* TiNbSb in I4/mmm, tetragonal: r2SCAN sizes of spin moments (with spin-orbit coupling, Ti) 0.60 μB
* melt-quenched amorphous PbO–Al2O3–Bi2O3–TeO2 (30.4 mol% PbO, 9.9 mol% Al2O3, 7 mol% Bi2O3, 52.6 mol% TeO2): r2SCAN+rVV10 (remark: a learned potential made the glass; this method failed its lab check; its conductivities tend to be low) Allen-Feldman thermal conductivity at 300 K 0.408 W/(m K), thermal diffusivity at 300 K 0.210 mm²/s
* MgNbF6 in C2/m: r2SCAN magnetic moment 0.12 μB/atom
* HgTe in P3221, Pm on Hg's site: HSE06 (remark: 4f levels left out) transition level above valence band (+1/0) 0.95 eV, transition level below conduction band (+1/0) 0.00 eV
* Nb3PdAu in I4mm: r2SCAN (remark: metallic, and in good metals electrons carry most of the heat) bulk over shear modulus 3.05, longitudinal sound speed 4.91 km/s, transverse sound speed 2.34 km/s, mean sound speed 2.64 km/s, Debye temperature 304 K, minimum lattice thermal conductivity 0.80 W/(m K)
* K3CoRh2Se6 in C2/m, monoclinic: r2SCAN + spin-orbit coupling valence spin splitting 0.00 meV, valence spin splitting coefficient α 0.00 eV Å, conduction spin splitting 0.00 meV, conduction spin splitting coefficient α 0.00 eV Å
* TlCuSbSe3 in P21/m, monoclinic: r2SCAN+rVV10 permittivity at 633 nm (ε1) 15, permittivity at 633 nm (ε2) 9.1
* MoAs2O7 in P21/c, monoclinic: r2SCAN+U+rVV10 electron effective mass 2.50 m_e
* PdSn2 in Pnnm, orthorhombic: BEEF-vdW lowest optical phonon at the zone centre (negative if imaginary) 38.48 cm⁻¹
* P63/mmc BN(0001) on P212121 GeF2(101): r2SCAN+rVV10 work of separation 0.220 J/m², shortest distance across 3.20 Å, interface dipole -0.119 eV
* Ca2BiNbO6 in Cmc21, orthorhombic, 300 K: r2SCAN cubic forces at classical thermal displacements percent of harmonic 15, four phonon percent of heat carrying phonons scattering 22, tunnelling percent of conductivity 37
* Zr2Sn2FeCo in P4212, tetragonal: r2SCAN density of states within about 0.4 eV of the Fermi level 0.650 states/eV per atom, spin polarisation near the Fermi level -21.97 %, largest spin moment on one atom 2.523 μB
* Ag(NH3)2F·2NH3 in Pnna: r2SCAN+rVV10 energy above hull 37 meV/atom, cohesive energy 3.35 eV/atom, density 2.17 g/cm³
* Pt4Ni6LiAu in I4/mmm, on the lattice of Pt4Pd6LiAu: AM05 density of states within about 0.4 eV of the Fermi level 1.478 states/eV per atom, spin polarisation near the Fermi level -49.12 %, largest spin moment on one atom 0.774 μB
* Sr2MgBiSb in Cmc21, orthorhombic, holes in the valence band: r2SCAN + spin-orbit coupling (remark: The undoped crystal's own electrons and holes change the coefficient by 10 μV/K or more up to 10¹⁸ per cm³ at 900 K, and the second set's often at heavier doping and lower temperature too. Those values hang on the gap, and on giving electrons and holes the same relaxation time. r2SCAN usually makes a gap too narrow. HSE06 gives these bands a gap of 0.88 eV) Seebeck coefficient at 600 K (doping 1e+18 per cm³) 558 μV/K, Seebeck coefficient at 600 K (doping 1e+19 per cm³) 363 μV/K, Seebeck coefficient at 600 K (doping 1e+20 per cm³) 180 μV/K, Seebeck coefficient at 600 K (doping 1e+21 per cm³) 44 μV/K
* Cu2AuZn2 in C2/m, monoclinic: r2SCAN states at Fermi level with spin-orbit coupling 0.23 per eV per atom